With DFT (r2SCAN), we obtain for Ba2AgAu2 (space group P4/mbm) a unscreened plasma energy of free electrons of 2.91 eV, a least unscreened plasma energy over polarisations of 2.80 eV, a lowest plasmon of 8.22 eV, a plasmonic quality −ε1/ε2 at 633 nm of 0.43, a sunlight absorbed by an opaque piece of 46 % and a daylight through a 10 nm film of 43 %.

With DFT (r2SCAN), we obtain for Ti2MnS4 (space group C2/m) a nearest neighbours (Ti–S) of 2.42 Å and a nearest neighbours (Mn–S) of 2.49 Å.

With DFT (r2SCAN), we obtain for In3Au4Sr2 (space group Cmce) a field gradient Vzz (Sr) of 1.30 ×10²¹ V/m², a field gradient's asymmetry (Sr) of 0.07, a quadrupole coupling size (Sr) of 9.62 MHz and a highest NQR line (Sr) of 1.60 MHz.

With DFT (r2SCAN), we obtain for the (331) surface of VFe3 (space group Fm-3m) a work function of 4.23 eV.

With DFT (r2SCAN), we obtain for Hf2NbZn (space group P4/mmm) a reflectance (450 nm) of 57 %, a reflectance (550 nm) of 56 %, a reflectance (633 nm) of 56 % and a reflectance (650 nm) of 57 %.

Calculations on CoTl6Cl8 (space group R-3m) with r2SCAN+U+rVV10 yield a volume of 32.6 Å³/atom.

With PBE0, we obtain for BiPb2TlCs4F12 (space group P-1) a calculated least direct gap of 4.64 eV, a calculated band gap with spin-orbit coupling of 3.79 eV, a density of 5.68 g/cm³ and an energy above competing phases of 15 meV/atom.

With DFT (r2SCAN), we obtain for ScIr4Ga3 (space group P4/mmm) (remark: metallic, and in good metals electrons carry most of the heat) a bulk over shear modulus of 2.78, a longitudinal sound speed of 4.75 km/s, a transverse sound speed of 2.34 km/s, a mean sound speed of 2.63 km/s, a Debye temperature of 321 K and a minimum lattice thermal conductivity of 0.89 W/(m K).

Calculations on Sn2Sb2Se5 (space group P-3m1) with r2SCAN+rVV10 yield a net magnetic moment of 0.00 μB/atom.

With r2SCAN+rVV10, we obtain for Nb5S2 (space group I4/mmm) a net magnetic moment of 0.00 μB/atom.

With hybrid DFT (HSE06), we obtain for C28H18N4O2 (space group P-1) a calculated least direct gap of 2.09 eV and a calculated band gap with spin-orbit coupling of 1.97 eV.

With r2SCAN+rVV10, we obtain for C14H16CoO9 (space group P-1) an electrons per atom (filled shells, Co 3d) of 7.2, a band centre from the valence band top (filled shells, Co 3d) of -1.97 eV, an electrons per atom (filled shells, H 1s) of 0.6, a band centre from the valence band top (filled shells, H 1s) of -7.29 eV, an electrons per atom (filled shells, C 2p) of 2.6 and a band centre from the valence band top (filled shells, C 2p) of -6.05 eV.

Calculations on RuLa3C3 (space group Cmcm) with DFT (r2SCAN) yield a states at the Fermi level of 0.55 per eV per atom.

Calculations on InTi2C MAX phase with DFT (r2SCAN) yield a phonon energy below which half of the resistivity at 77 K lies of 17 meV.

Calculations on CuNi2 (space group Immm) (double counting: fixed, bands: pbesol, kelvin: 600) with PBEsol+DMFT at 600 K with a fixed double counting yield a magnetic ions' share of the states at the poorer edge of the gap by DMFT, taken as 0 if there is no gap or a wide band sets it of 0.00 %.

With DFT (r2SCAN), we obtain for the 119Sn Mössbauer spectrum of Pd9PtSn2 (space group P4/mmm) an isomer shift against CaSnO3 or SnO2 (Sn) of 1.55 mm/s, a quadrupole splitting (Sn) of 0.15 mm/s, a field gradient Vzz (Sn) of -1.79 ×10²¹ V/m² and a field gradient's asymmetry (Sn) of 0.00.

Calculations on ScZn (space group Pnma) with DFT (r2SCAN) yield a calculated band gap of 0.00 eV.

Calculations on the A15 W(100)/PbSe(100) interface with r2SCAN+rVV10 (remark: this method failed a lab check: work of separation) yield a work of separation of 2.18 J/m².

With r2SCAN+rVV10 shifted to the HSE06 gap, we obtain for C18H28N4O2S2Si (space group P-1) a refractive index at long wavelengths of 1.74, an electronic permittivity of 3.02, a refractive index at 589 nm of 1.78, a birefringence at long wavelengths of 0.201, a birefringence at 589 nm of 0.233 and a Abbe number of 21.

With r2SCAN with HSE06 band edges, we obtain for the point defect O_Sb in ZnLaSbO (space group P4/nmm) (Δμ at the growth limit of lowest defect ΔH_f) a formation energy with Fermi level in mid gap of 1.38 eV.

Calculations on a (010)-oriented surface of antipolar orthorhombic ZrO2 (10.0 Å thick film) with rigid-ion Morse (force field) yield a surface energy of 2.86 J/m2. In experiments on ZrO2 (monoclinic, P21/c), the mean surface energy is 3.4 J/m² (surface enthalpy, anhydrous surface, averaged over facets, calorimetry on nanoparticles).

Calculations on CdSrO2 (space group P4/mmm) with MS-PBEl yield a calculated band gap of 0.00 eV.

Calculations on EuSb2F12 (space group C2) with r2SCAN+rVV10 yield an electrons per atom (filled shells, Sb 5p) of 0.8, a band centre from the Fermi level (filled shells, Sb 5p) of -9.23 eV, an electrons per atom (filled shells, F 2p) of 5.4 and a band centre from the Fermi level (filled shells, F 2p) of -7.13 eV.

Calculations on Nb5Ta2Ti (space group I4/mmm) with DFT (r2SCAN) yield a sizes of spin moments (with spin-orbit coupling, Ti) of 0.60 μB and a net spin moment (with spin-orbit coupling) of 1.64 μB per formula unit.